1. tetragonal InSe (space group I4/mmm), electrons: r2SCAN + SOC (remark: The undoped crystal's own electrons and holes change the coefficient by 10 μV/K or more up to 10²⁰ per cm³ at 300 K, up to 10²⁰ at 600 K and up to 10²⁰ at 900 K, and the second set's often at heavier doping and lower temperature too. Those values hang on the overlap, and on giving electrons and holes the same relaxation time. r2SCAN can close a real gap. HSE06 gives these bands a gap of 0.13 eV) thermopower S with 1e+18 carriers/cm³ at room temperature -12 μV K⁻¹, thermopower S with 1e+19 carriers/cm³ at room temperature -21 μV K⁻¹, thermopower S with 1e+20 carriers/cm³ at room temperature -69 μV K⁻¹, thermopower S with 1e+21 carriers/cm³ at room temperature -21 μV K⁻¹
2. Ca2BN2Cl (space group Pnma), holes: r2SCAN + SOC thermopower S with 1e+18 carriers/cm³ at room temperature 715 μV K⁻¹, thermopower S with 1e+19 carriers/cm³ at room temperature 517 μV K⁻¹, thermopower S with 1e+20 carriers/cm³ at room temperature 321 μV K⁻¹, thermopower S with 1e+21 carriers/cm³ at room temperature 140 μV K⁻¹
3. monoclinic SrCrO4, holes: HSE06 + SOC (remark: The holes are so heavy that they may hop rather than move in bands, which the calculation assumes) thermopower S with 1e+18 carriers/cm³ at room temperature 706 μV K⁻¹, thermopower S with 1e+19 carriers/cm³ at room temperature 508 μV K⁻¹, thermopower S with 1e+20 carriers/cm³ at room temperature 314 μV K⁻¹, thermopower S with 1e+21 carriers/cm³ at room temperature 141 μV K⁻¹
4. orthorhombic K3NO4 (space group Pnma), electrons: HSE06 + SOC thermopower S with 1e+18 carriers/cm³ at room temperature -420 μV K⁻¹, thermopower S with 1e+19 carriers/cm³ at room temperature -228 μV K⁻¹, thermopower S with 1e+20 carriers/cm³ at room temperature -76 μV K⁻¹
5. C4H6ClLiO6 (space group P-1), holes: r2SCAN + SOC (remark: The holes are so heavy that they may hop rather than move in bands, which the calculation assumes) thermopower S with 1e+18 carriers/cm³ at room temperature 822 μV K⁻¹, thermopower S with 1e+19 carriers/cm³ at room temperature 623 μV K⁻¹, thermopower S with 1e+20 carriers/cm³ at room temperature 425 μV K⁻¹, thermopower S with 1e+21 carriers/cm³ at room temperature 224 μV K⁻¹
6. monoclinic MgNb2O6 (space group C2/m), electrons: r2SCAN + SOC thermopower S with 1e+18 carriers/cm³ at room temperature -740 μV K⁻¹, thermopower S with 1e+19 carriers/cm³ at room temperature -542 μV K⁻¹, thermopower S with 1e+20 carriers/cm³ at room temperature -346 μV K⁻¹, thermopower S with 1e+21 carriers/cm³ at room temperature -166 μV K⁻¹
7. stannite Cu2CdSnSe4 (space group I-42m), holes: r2SCAN + SOC (remark: The undoped crystal's own electrons and holes change the coefficient by 10 μV/K or more up to 10¹⁹ per cm³ at 300 K, up to 10²⁰ at 600 K and up to 10²⁰ at 900 K, and the second set's often at heavier doping and lower temperature too. Those values, of which some even have their sign reversed, hang on the gap, and on giving electrons and holes the same relaxation time. r2SCAN can close a real gap) thermopower S with 1e+18 carriers/cm³ at room temperature -46 μV K⁻¹, thermopower S with 1e+19 carriers/cm³ at room temperature 138 μV K⁻¹, thermopower S with 1e+20 carriers/cm³ at room temperature 167 μV K⁻¹, thermopower S with 1e+21 carriers/cm³ at room temperature 64 μV K⁻¹
8. monoclinic ordered CdSnAs1.5P0.5 (space group C2), electrons: HSE06 + SOC thermopower S with 1e+18 carriers/cm³ at room temperature -122 μV K⁻¹, thermopower S with 1e+19 carriers/cm³ at room temperature -39 μV K⁻¹
9. rhombohedral ordered Sn0.5Ge0.5Te (space group R-3m), holes: HSE06 + SOC thermopower S with 1e+18 carriers/cm³ at room temperature 261 μV K⁻¹, thermopower S with 1e+19 carriers/cm³ at room temperature 149 μV K⁻¹, thermopower S with 1e+20 carriers/cm³ at room temperature 87 μV K⁻¹, thermopower S with 1e+21 carriers/cm³ at room temperature 37 μV K⁻¹
10. tetragonal Ag2CdI4 (space group I-42m), electrons: r2SCAN + SOC thermopower S with 1e+18 carriers/cm³ at room temperature -324 μV K⁻¹, thermopower S with 1e+19 carriers/cm³ at room temperature -145 μV K⁻¹, thermopower S with 1e+20 carriers/cm³ at room temperature -41 μV K⁻¹
11. orthorhombic TiRuGe (space group Ima2), electrons: HSE06 + SOC thermopower S with 1e+18 carriers/cm³ at room temperature 5 μV K⁻¹, thermopower S with 1e+19 carriers/cm³ at room temperature 5 μV K⁻¹, thermopower S with 1e+20 carriers/cm³ at room temperature 5 μV K⁻¹, thermopower S with 1e+21 carriers/cm³ at room temperature 1 μV K⁻¹
12. NiAs-type MgSe, electrons: r2SCAN + SOC thermopower S with 1e+18 carriers/cm³ at room temperature -429 μV K⁻¹, thermopower S with 1e+19 carriers/cm³ at room temperature -237 μV K⁻¹, thermopower S with 1e+20 carriers/cm³ at room temperature -87 μV K⁻¹, thermopower S with 1e+21 carriers/cm³ at room temperature -47 μV K⁻¹
13. Y2C3 (space group I-43d), holes: r2SCAN + SOC (remark: The undoped crystal's own electrons and holes change the coefficient by 10 μV/K or more up to 10²¹ per cm³ at 300 K, up to 10²¹ at 600 K and up to 10²¹ at 900 K, and the second set's often at heavier doping and lower temperature too. Those values, of which some even have their sign reversed, hang on the overlap, and on giving electrons and holes the same relaxation time. r2SCAN can close a real gap. HSE06 gives these bands no gap) thermopower S with 1e+18 carriers/cm³ at room temperature -16 μV K⁻¹, thermopower S with 1e+19 carriers/cm³ at room temperature -16 μV K⁻¹, thermopower S with 1e+20 carriers/cm³ at room temperature -12 μV K⁻¹, thermopower S with 1e+21 carriers/cm³ at room temperature 23 μV K⁻¹
14. orthorhombic Sn(SCN)F (space group Pnma), electrons: r2SCAN + SOC thermopower S with 1e+18 carriers/cm³ at room temperature -638 μV K⁻¹, thermopower S with 1e+19 carriers/cm³ at room temperature -440 μV K⁻¹, thermopower S with 1e+20 carriers/cm³ at room temperature -242 μV K⁻¹, thermopower S with 1e+21 carriers/cm³ at room temperature -57 μV K⁻¹
15. trigonal Er2O2(CN2) (space group P-3m1), electrons: DFT-HSE06 thermopower S with 1e+18 carriers/cm³ at room temperature -450 μV K⁻¹, thermopower S with 1e+19 carriers/cm³ at room temperature -256 μV K⁻¹, thermopower S with 1e+20 carriers/cm³ at room temperature -96 μV K⁻¹, thermopower S with 1e+21 carriers/cm³ at room temperature -22 μV K⁻¹
16. hexagonal LiN3·H2O (space group P63/mcm), holes: r2SCAN + SOC thermopower S with 1e+18 carriers/cm³ at room temperature 598 μV K⁻¹, thermopower S with 1e+19 carriers/cm³ at room temperature 401 μV K⁻¹, thermopower S with 1e+20 carriers/cm³ at room temperature 208 μV K⁻¹, thermopower S with 1e+21 carriers/cm³ at room temperature 52 μV K⁻¹
17. rhombohedral YSc(BO3)2 (space group R-3), electrons: r2SCAN + SOC thermopower S with 1e+18 carriers/cm³ at room temperature -664 μV K⁻¹, thermopower S with 1e+19 carriers/cm³ at room temperature -466 μV K⁻¹, thermopower S with 1e+20 carriers/cm³ at room temperature -272 μV K⁻¹, thermopower S with 1e+21 carriers/cm³ at room temperature -106 μV K⁻¹
18. antifluorite Li2Te, electrons: HSE06 + SOC thermopower S with 1e+18 carriers/cm³ at room temperature -457 μV K⁻¹, thermopower S with 1e+19 carriers/cm³ at room temperature -263 μV K⁻¹, thermopower S with 1e+20 carriers/cm³ at room temperature -98 μV K⁻¹, thermopower S with 1e+21 carriers/cm³ at room temperature -24 μV K⁻¹
19. tetragonal BaAuTeF (space group P4/nmm), holes: r2SCAN + SOC (remark: The undoped crystal's own electrons and holes change the coefficient by 10 μV/K or more up to 10¹⁸ per cm³ at 900 K, and the second set's often at heavier doping and lower temperature too. Those values hang on the gap, and on giving electrons and holes the same relaxation time. r2SCAN usually makes a gap too narrow. HSE06 gives these bands a gap of 1.33 eV) thermopower S with 1e+18 carriers/cm³ at room temperature 508 μV K⁻¹, thermopower S with 1e+19 carriers/cm³ at room temperature 310 μV K⁻¹, thermopower S with 1e+20 carriers/cm³ at room temperature 126 μV K⁻¹, thermopower S with 1e+21 carriers/cm³ at room temperature 40 μV K⁻¹
20. monoclinic InVO4 (space group C2/m), holes: r2SCAN + SOC thermopower S with 1e+18 carriers/cm³ at room temperature 660 μV K⁻¹, thermopower S with 1e+19 carriers/cm³ at room temperature 462 μV K⁻¹, thermopower S with 1e+20 carriers/cm³ at room temperature 268 μV K⁻¹, thermopower S with 1e+21 carriers/cm³ at room temperature 101 μV K⁻¹
21. CaAgAs (space group P-62m), electrons: HSE06 + SOC thermopower S with 1e+18 carriers/cm³ at room temperature -76 μV K⁻¹, thermopower S with 1e+19 carriers/cm³ at room temperature -68 μV K⁻¹, thermopower S with 1e+20 carriers/cm³ at room temperature -19 μV K⁻¹
22. antiperovskite Sr3SnO (space group Pm-3m), electrons: r2SCAN + SOC (remark: The undoped crystal's own electrons and holes change the coefficient by 10 μV/K or more up to 10¹⁹ per cm³ at 300 K, up to 10¹⁹ at 600 K and up to 10²⁰ at 900 K, and the second set's often at heavier doping and lower temperature too. Those values, of which some even have their sign reversed, hang on the gap, and on giving electrons and holes the same relaxation time. r2SCAN usually makes a gap too narrow. HSE06 gives these bands no gap) thermopower S with 1e+18 carriers/cm³ at room temperature -66 μV K⁻¹, thermopower S with 1e+19 carriers/cm³ at room temperature -119 μV K⁻¹, thermopower S with 1e+20 carriers/cm³ at room temperature -51 μV K⁻¹
23. hP12-WB2 (space group P63/mmc), holes: r2SCAN + SOC (remark: The undoped crystal's own electrons and holes change the coefficient by 10 μV/K or more up to 10²¹ per cm³ at 300 K, up to 10²¹ at 600 K and up to 10²¹ at 900 K, and the second set's often at heavier doping and lower temperature too. Those values, of which some even have their sign reversed, hang on the overlap, and on giving electrons and holes the same relaxation time. r2SCAN can close a real gap) thermopower S with 1e+21 carriers/cm³ at room temperature -2 μV K⁻¹
24. BaSi2O2N2 (space group Pbcn), electrons: HSE06 + SOC thermopower S with 1e+18 carriers/cm³ at room temperature -523 μV K⁻¹, thermopower S with 1e+19 carriers/cm³ at room temperature -325 μV K⁻¹, thermopower S with 1e+20 carriers/cm³ at room temperature -136 μV K⁻¹, thermopower S with 1e+21 carriers/cm³ at room temperature -18 μV K⁻¹